Q: What does PBE give for HgIrSc<sub>2</sub> (Fm-3m, #225)?
A: The D<sub>calc</sub> is 10.49 g cm⁻³, the E<sub>compound</sub> − E<sub>competing</sub> phases is 84 meV atom⁻¹, the energy of cohesion is 4.58 eV per atom and the D(E<sub>F</sub>) is 0.59 per eV per atom.

Task: estimate the PBE result for BaFe<sub>7</sub>La (R-3m, #166).
Answer: D<sub>calc</sub> 7.39 g cm⁻³, E<sub>compound</sub> − E<sub>competing</sub> phases 301 meV atom⁻¹, energy of cohesion 4.20 eV per atom and D(E<sub>F</sub>) 1.03 per eV per atom

Task: estimate the r2SCAN result for AsO<sub>3</sub>Th<sub>2</sub> (I4/mmm, #139).
Answer: D<sub>calc</sub> 9.21 g cm⁻³ and energy of cohesion 7.29 eV per atom

Experiment gives K2PdP2 (Cmcm) a density of 3.142 g/cm³ (K2PdAs2 type, X-ray).
Q: What does PBE give for K2PdP2 (Cmcm)?
A: The D<sub>calc</sub> is 3.01 g cm⁻³ and the energy of cohesion is 3.03 eV per atom.

Task: estimate the r2SCAN result for LiEuN (P42/mmc).
Answer: D<sub>calc</sub> 5.82 g cm⁻³, E<sub>compound</sub> − E<sub>competing</sub> phases 11 meV atom⁻¹, energy of cohesion 3.62 eV per atom and D(E<sub>F</sub>) 0.25 per eV per atom

Task: estimate the r2SCAN result for Ge<sub>2</sub>Ni<sub>6</sub>Si (P-62m, #189) (without spin polarization).
Answer: D<sub>calc</sub> 8.40 g cm⁻³, energy of cohesion 4.85 eV per atom and D(E<sub>F</sub>) 0.26 per eV per atom

Q: What does r2SCAN give for FSeY (I4/m, #87)?
A: The D<sub>calc</sub> is 4.57 g cm⁻³, the E<sub>compound</sub> − E<sub>competing</sub> phases is 104 meV atom⁻¹ and the energy of cohesion is 5.62 eV per atom.

Q: What does r2SCAN+rVV10 give for Cl<sub>3</sub>KSn (P2<sub>1</sub>2<sub>1</sub>2<sub>1</sub>, #19)?
A: The D<sub>calc</sub> is 3.09 g cm⁻³, the E<sub>compound</sub> − E<sub>competing</sub> phases is -3 meV atom⁻¹ and the energy of cohesion is 3.34 eV per atom.

Task: estimate the PBE result for CoSb<sub>2</sub>Zr<sub>6</sub> (P-62m, #189).
Answer: D<sub>calc</sub> 7.36 g cm⁻³, E<sub>compound</sub> − E<sub>competing</sub> phases -57 meV atom⁻¹, energy of cohesion 5.87 eV per atom and D(E<sub>F</sub>) 0.75 per eV per atom

Task: estimate the r2SCAN+rVV10 result for Br<sub>5</sub>In<sub>4</sub>Na (Cmcm, #63).
Answer: D<sub>calc</sub> 4.67 g cm⁻³, E<sub>compound</sub> − E<sub>competing</sub> phases 44 meV atom⁻¹ and energy of cohesion 2.82 eV per atom

Task: estimate the r2SCAN result for CuMn<sub>3</sub>NaSe<sub>4</sub> (Pmm2, #25).
Answer: D<sub>calc</sub> 4.31 g cm⁻³, E<sub>compound</sub> − E<sub>competing</sub> phases 20 meV atom⁻¹ and energy of cohesion 3.62 eV per atom

Task: estimate the r2SCAN result for Ba<sub>7</sub>Hf<sub>2</sub>O<sub>11</sub> (I4/mmm, #139).
Answer: D<sub>calc</sub> 6.76 g cm⁻³, E<sub>compound</sub> − E<sub>competing</sub> phases 15 meV atom⁻¹ and energy of cohesion 6.12 eV per atom

Task: estimate the r2SCAN result for Cu<sub>2</sub>O<sub>5</sub>Y<sub>2</sub> (Pnn2, #34).
Answer: D<sub>calc</sub> 5.39 g cm⁻³, E<sub>compound</sub> − E<sub>competing</sub> phases 32 meV atom⁻¹ and energy of cohesion 5.82 eV per atom

Q: What does r2SCAN+rVV10 give for IS<sub>2</sub>SbSr (P2<sub>1</sub>2<sub>1</sub>2<sub>1</sub>, #19)?
A: The D<sub>calc</sub> is 4.10 g cm⁻³ and the energy of cohesion is 3.69 eV per atom.

Task: estimate the r2SCAN result for AgBrCr<sub>2</sub>Se<sub>3</sub> (Ima2, #46).
Answer: D<sub>calc</sub> 5.55 g cm⁻³, E<sub>compound</sub> − E<sub>competing</sub> phases 15 meV atom⁻¹ and energy of cohesion 3.41 eV per atom

Task: estimate the r2SCAN result for AgCl<sub>2</sub>Cs (R-3m, #166).
Answer: D<sub>calc</sub> 3.97 g cm⁻³ and energy of cohesion 2.94 eV per atom